crystal; symmetry; case; functional; remark; computed band gap [eV]; observed
ZnMg3S2Te2; C2, No. 5; -; HSE06; -; 3.10; -
HgCdTe (48.6% Hg); F-43m, No. 216; chemically disordered alloy; HSE06; -; 0.73; -
IrTeBr; C2/m, No. 12; -; HSE06+D3(BJ); -; 1.50; -
Nb3Ti3Si2; Pmm2, No. 25; superlattice with 1/1 periodicity; MS-PBEl; -; 0.00; -
LuRbSe2; P6_3/mmc, No. 194; -; HSE06; -; 2.81; -
Cr2K3P3S12; P2_1/c, No. 14; -; HSE06; it relaxed far from the starting structure; 3.09; -
W3V13; Amm2, No. 38; -; r2SCAN; -; 0.00; -
In2BrCl; Amm2, No. 38; -; HSE06; -; 1.28; -
AlAgPo2; I-42d, No. 122; -; HSE06+D3; without spin-orbit coupling; 0.72; -
CrSrPO2; P4/mmm, No. 123; pressurized to 4 GPa; LDA; -; 0.00; -
Pt6Zn2N; Fm-3m; -; HISS; -; 0.00; -
Al3GaAs4; R3m, No. 160; -3% biaxial strain parallel to (0001); WC; -; 1.08; unstrained Ga0.25Al0.75As (alloy, F-43m): band gap 2.0 eV (300 K, indirect, Schottky barrier photoresponse)
Cu2Ni3La; P6/mmm, No. 191; -1.2% biaxial strain parallel to (0001); HISS; -; 0.00; unstrained Cu2Ni3La (Haucke compound, P6/mmm): band gap 0 eV (a metal, no gap)
Hg3CdRh2; Cmmm, No. 65; +3% axial strain in the [010] direction; HSE06; -; 0.00; -
Pd5Sr; P6/mmm, No. 191; -; r2SCAN; -; 0.00; -
AuIrRh2Mg4; C2/m, No. 12; -; HSE06; -; 0.00; -
Al2Ga2AsP2Sb; Cmm2, No. 35; -; HSE06; -; 1.15; -
BiAsSe; C2/m, No. 12; -; HSE06; -; 0.00; -
Na2ZnBr4; Pnma; -; HSE06; -; 5.13; -
1T-ZrTe2; P-3m1; -; HSEsol; -; 0.00; -
Rh4La2GeAs3; P-4m2, No. 115; -; r2SCAN; -; 0.00; -
Zr2I3Br3; P-62m, No. 189; -; HSE06; -; 0.85; -
AlGaNAs; Cc, No. 9; -; DD-RSH-CAM; -; 1.97; -
Sn6As2TeS3; C2/m, No. 12; -; HSE06; -; 0.00; -
HfNiTe; Cmcm, No. 63; -; HSE06; -; 0.00; -
TiHf3Ba4O12; Amm2, No. 38; -; r2SCAN; -; 3.38; -
AgWTaTi; P4mm, No. 99; -; AM05; -; 0.00; -
In2IrRh; P4/mmm, No. 123; -; HSE06; -; 0.00; -
TiK2Cl2I4; C2/m, No. 12; -; r²SCAN+D3(BJ)-ATM; -; 0.97; -
Y8CSe3S3; R-3m, No. 166; -; HSE06; -; 0.00; -
Zn8Zr3Sc; P3m1, No. 156; -; r2SCAN; -; 0.00; -
MoNb2Se8; C2/m, No. 12; -; vdW-DF3-opt1; -; 0.00; -